{"compound": "NaPb2IO6", "space_group": "P21/c", "system": "holes", "method": "r2SCAN with spin–orbit coupling", "Seebeck coefficient at 300 K (doping 1e+18 per cm³) [μV/K]": 701, "Seebeck coefficient at 300 K (doping 1e+19 per cm³) [μV/K]": 503, "Seebeck coefficient at 300 K (doping 1e+20 per cm³) [μV/K]": 306, "Seebeck coefficient at 300 K (doping 1e+21 per cm³) [μV/K]": 119}
{"compound": "Bi2Ge2S5", "space_group": "P-3m1", "system": "hole carriers", "method": "HSE06 with spin–orbit coupling", "Seebeck coefficient at 300 K (doping 1e+18 per cm³) [μV/K]": 548, "Seebeck coefficient at 300 K (doping 1e+19 per cm³) [μV/K]": 352, "Seebeck coefficient at 300 K (doping 1e+20 per cm³) [μV/K]": 176, "Seebeck coefficient at 300 K (doping 1e+21 per cm³) [μV/K]": 60}
{"compound": "K2(OH)Br", "space_group": "P21/m", "system": "holes", "method": "r2SCAN with spin–orbit coupling", "remark": "The holes are so heavy that they may hop rather than move in bands, which the calculation assumes", "Seebeck coefficient at 300 K (doping 1e+18 per cm³) [μV/K]": 778, "Seebeck coefficient at 300 K (doping 1e+19 per cm³) [μV/K]": 579, "Seebeck coefficient at 300 K (doping 1e+20 per cm³) [μV/K]": 383, "Seebeck coefficient at 300 K (doping 1e+21 per cm³) [μV/K]": 198}
{"compound": "Sr2CuGaO3S", "space_group": "P4/nmm", "system": "electrons", "method": "r2SCAN with spin–orbit coupling", "Seebeck coefficient at 300 K (doping 1e+18 per cm³) [μV/K]": -346, "Seebeck coefficient at 300 K (doping 1e+19 per cm³) [μV/K]": -163, "Seebeck coefficient at 300 K (doping 1e+20 per cm³) [μV/K]": -45}
{"compound": "PtK3H5", "space_group": "P4/mbm", "system": "hole carriers", "method": "r2SCAN with spin–orbit coupling", "Seebeck coefficient at 300 K (doping 1e+18 per cm³) [μV/K]": 593, "Seebeck coefficient at 300 K (doping 1e+19 per cm³) [μV/K]": 395, "Seebeck coefficient at 300 K (doping 1e+20 per cm³) [μV/K]": 206, "Seebeck coefficient at 300 K (doping 1e+21 per cm³) [μV/K]": 62}
{"compound": "ordered Hg0.75Zn0.25S", "space_group": "P-43m", "system": "n-type conduction", "method": "HSE06 with spin–orbit coupling", "Seebeck coefficient at 300 K (doping 1e+18 per cm³) [μV/K]": -208, "Seebeck coefficient at 300 K (doping 1e+19 per cm³) [μV/K]": -70}
{"compound": "AgScS2O8", "space_group": "C2/m", "system": "hole carriers", "method": "r2SCAN with spin–orbit coupling", "remark": "The holes are so heavy that they may hop rather than move in bands, which the calculation assumes", "Seebeck coefficient at 300 K (doping 1e+18 per cm³) [μV/K]": 754, "Seebeck coefficient at 300 K (doping 1e+19 per cm³) [μV/K]": 555, "Seebeck coefficient at 300 K (doping 1e+20 per cm³) [μV/K]": 357, "Seebeck coefficient at 300 K (doping 1e+21 per cm³) [μV/K]": 158}
{"compound": "TlCdCl3", "space_group": "Pnma", "system": "electrons", "method": "HSE06 with spin–orbit coupling", "Seebeck coefficient at 300 K (doping 1e+18 per cm³) [μV/K]": -539, "Seebeck coefficient at 300 K (doping 1e+19 per cm³) [μV/K]": -340, "Seebeck coefficient at 300 K (doping 1e+20 per cm³) [μV/K]": -143, "Seebeck coefficient at 300 K (doping 1e+21 per cm³) [μV/K]": -23}
{"compound": "YScB2O6", "space_group": "R-3", "system": "n-type conduction", "method": "r2SCAN with spin–orbit coupling", "Seebeck coefficient at 300 K (doping 1e+18 per cm³) [μV/K]": -664, "Seebeck coefficient at 300 K (doping 1e+19 per cm³) [μV/K]": -466, "Seebeck coefficient at 300 K (doping 1e+20 per cm³) [μV/K]": -272, "Seebeck coefficient at 300 K (doping 1e+21 per cm³) [μV/K]": -106}
{"compound": "Ir5Hf3B2", "space_group": "P4/mbm", "system": "hole carriers", "method": "r2SCAN with spin–orbit coupling", "remark": "The undoped crystal's own electrons and holes change the coefficient by 10 μV/K or more up to 10²¹ per cm³ at 300 K, up to 10²¹ at 600 K and up to 10²¹ at 900 K, and the second set's often at heavier doping and lower temperature too. Those values, of which some even have their sign reversed, hang on the overlap, and on giving electrons and holes the same relaxation time. r2SCAN can close a real gap. HSE06 gives these bands no gap", "Seebeck coefficient at 300 K (doping 1e+18 per cm³) [μV/K]": 0, "Seebeck coefficient at 300 K (doping 1e+19 per cm³) [μV/K]": 0, "Seebeck coefficient at 300 K (doping 1e+20 per cm³) [μV/K]": 0, "Seebeck coefficient at 300 K (doping 1e+21 per cm³) [μV/K]": 0}
{"compound": "ZnY2BaO5", "space_group": "Pnma", "system": "hole carriers", "method": "r2SCAN with spin–orbit coupling", "Seebeck coefficient at 300 K (doping 1e+18 per cm³) [μV/K]": 574, "Seebeck coefficient at 300 K (doping 1e+19 per cm³) [μV/K]": 377, "Seebeck coefficient at 300 K (doping 1e+20 per cm³) [μV/K]": 194, "Seebeck coefficient at 300 K (doping 1e+21 per cm³) [μV/K]": 56}
{"compound": "Ba5B4O10F2", "space_group": "C2/c", "system": "n-type conduction", "method": "r2SCAN with spin–orbit coupling", "Seebeck coefficient at 300 K (doping 1e+18 per cm³) [μV/K]": -520, "Seebeck coefficient at 300 K (doping 1e+19 per cm³) [μV/K]": -328, "Seebeck coefficient at 300 K (doping 1e+20 per cm³) [μV/K]": -169, "Seebeck coefficient at 300 K (doping 1e+21 per cm³) [μV/K]": -32}
{"compound": "In6Se7", "space_group": "P21/m", "system": "holes", "method": "HSE06 with spin–orbit coupling", "Seebeck coefficient at 300 K (doping 1e+18 per cm³) [μV/K]": 362, "Seebeck coefficient at 300 K (doping 1e+19 per cm³) [μV/K]": 179, "Seebeck coefficient at 300 K (doping 1e+20 per cm³) [μV/K]": 63}
{"compound": "Hg2(H4TeO6)(H6TeO6)·2H2O", "space_group": "P-1", "system": "hole carriers", "method": "HSE06 with spin–orbit coupling", "Seebeck coefficient at 300 K (doping 1e+18 per cm³) [μV/K]": 661, "Seebeck coefficient at 300 K (doping 1e+19 per cm³) [μV/K]": 463, "Seebeck coefficient at 300 K (doping 1e+20 per cm³) [μV/K]": 271, "Seebeck coefficient at 300 K (doping 1e+21 per cm³) [μV/K]": 98}
{"compound": "AuScSi", "space_group": "P-6m2", "system": "hole carriers", "method": "r2SCAN with spin–orbit coupling", "remark": "The undoped crystal's own electrons and holes change the coefficient by 10 μV/K or more up to 10²⁰ per cm³ at 300 K, up to 10²⁰ at 600 K and up to 10²⁰ at 900 K, and the second set's often at heavier doping and lower temperature too. Those values, of which some even have their sign reversed, hang on the overlap, and on giving electrons and holes the same relaxation time. r2SCAN can close a real gap. HSE06 gives these bands no gap", "Seebeck coefficient at 300 K (doping 1e+18 per cm³) [μV/K]": -3, "Seebeck coefficient at 300 K (doping 1e+19 per cm³) [μV/K]": -3, "Seebeck coefficient at 300 K (doping 1e+20 per cm³) [μV/K]": 0, "Seebeck coefficient at 300 K (doping 1e+21 per cm³) [μV/K]": 6}
{"compound": "C4H8BNaO4", "space_group": "C2/c", "system": "n-type conduction", "method": "r2SCAN with spin–orbit coupling", "Seebeck coefficient at 300 K (doping 1e+18 per cm³) [μV/K]": -572, "Seebeck coefficient at 300 K (doping 1e+19 per cm³) [μV/K]": -374, "Seebeck coefficient at 300 K (doping 1e+20 per cm³) [μV/K]": -184, "Seebeck coefficient at 300 K (doping 1e+21 per cm³) [μV/K]": -50}
{"compound": "SnCaO3", "space_group": "R-3", "system": "n-type conduction", "method": "r2SCAN with spin–orbit coupling", "Seebeck coefficient at 300 K (doping 1e+18 per cm³) [μV/K]": -373, "Seebeck coefficient at 300 K (doping 1e+19 per cm³) [μV/K]": -186, "Seebeck coefficient at 300 K (doping 1e+20 per cm³) [μV/K]": -55}
{"compound": "AlB2-type MgB2", "space_group": "P6/mmm", "system": "holes", "method": "r2SCAN with spin–orbit coupling", "remark": "The undoped crystal's own electrons and holes change the coefficient by 10 μV/K or more up to 10²¹ per cm³ at 300 K, up to 10²¹ at 600 K and up to 10²¹ at 900 K, and the second set's often at heavier doping and lower temperature too. Those values hang on the overlap, and on giving electrons and holes the same relaxation time. r2SCAN can close a real gap. HSE06 gives these bands no gap", "Seebeck coefficient at 300 K (doping 1e+18 per cm³) [μV/K]": 3, "Seebeck coefficient at 300 K (doping 1e+19 per cm³) [μV/K]": 3, "Seebeck coefficient at 300 K (doping 1e+20 per cm³) [μV/K]": 3, "Seebeck coefficient at 300 K (doping 1e+21 per cm³) [μV/K]": 2}
{"compound": "Ga2Te3", "space_group": "Imm2", "system": "n-type conduction", "method": "HSE06 with spin–orbit coupling", "Seebeck coefficient at 300 K (doping 1e+18 per cm³) [μV/K]": -477, "Seebeck coefficient at 300 K (doping 1e+19 per cm³) [μV/K]": -284, "Seebeck coefficient at 300 K (doping 1e+20 per cm³) [μV/K]": -121, "Seebeck coefficient at 300 K (doping 1e+21 per cm³) [μV/K]": -46}
{"compound": "GeAsS", "space_group": "Pnna", "system": "n-type conduction", "method": "r2SCAN with spin–orbit coupling", "Seebeck coefficient at 300 K (doping 1e+18 per cm³) [μV/K]": -537, "Seebeck coefficient at 300 K (doping 1e+19 per cm³) [μV/K]": -342, "Seebeck coefficient at 300 K (doping 1e+20 per cm³) [μV/K]": -170, "Seebeck coefficient at 300 K (doping 1e+21 per cm³) [μV/K]": -60}
{"compound": "SnCdCu2SeS3", "space_group": "Cm", "system": "n-type conduction", "method": "HSE06 with spin–orbit coupling", "Seebeck coefficient at 300 K (doping 1e+18 per cm³) [μV/K]": -239, "Seebeck coefficient at 300 K (doping 1e+19 per cm³) [μV/K]": -88, "Seebeck coefficient at 300 K (doping 1e+20 per cm³) [μV/K]": -26}
{"compound": "TlKCl4", "space_group": "I4_1/a", "system": "hole carriers", "method": "r2SCAN with spin–orbit coupling", "remark": "The holes are so heavy that they may hop rather than move in bands, which the calculation assumes", "Seebeck coefficient at 300 K (doping 1e+18 per cm³) [μV/K]": 756, "Seebeck coefficient at 300 K (doping 1e+19 per cm³) [μV/K]": 557, "Seebeck coefficient at 300 K (doping 1e+20 per cm³) [μV/K]": 360, "Seebeck coefficient at 300 K (doping 1e+21 per cm³) [μV/K]": 167}
{"compound": "ordered CdTe0.2S0.8", "space_group": "I-4m2", "system": "n-type conduction", "method": "r2SCAN with spin–orbit coupling", "remark": "The undoped crystal's own electrons and holes change the coefficient by 10 μV/K or more up to 10¹⁸ per cm³ at 900 K, and the second set's often at heavier doping and lower temperature too. Those values hang on the gap, and on giving electrons and holes the same relaxation time. r2SCAN usually makes a gap too narrow. HSE06 gives these bands a gap of 1.21 eV", "Seebeck coefficient at 300 K (doping 1e+18 per cm³) [μV/K]": -241, "Seebeck coefficient at 300 K (doping 1e+19 per cm³) [μV/K]": -87, "Seebeck coefficient at 300 K (doping 1e+20 per cm³) [μV/K]": -25}
{"compound": "Pb3SnTe4", "space_group": "Pm-3m", "system": "holes", "method": "r2SCAN with spin–orbit coupling", "remark": "The undoped crystal's own electrons and holes change the coefficient by 10 μV/K or more up to 10¹⁹ per cm³ at 300 K, up to 10²⁰ at 600 K and up to 10²⁰ at 900 K, and the second set's often at heavier doping and lower temperature too. Those values, of which some even have their sign reversed, hang on the overlap, and on giving electrons and holes the same relaxation time. r2SCAN can close a real gap. HSE06 gives these bands no gap", "Seebeck coefficient at 300 K (doping 1e+19 per cm³) [μV/K]": 39, "Seebeck coefficient at 300 K (doping 1e+20 per cm³) [μV/K]": 62, "Seebeck coefficient at 300 K (doping 1e+21 per cm³) [μV/K]": 43}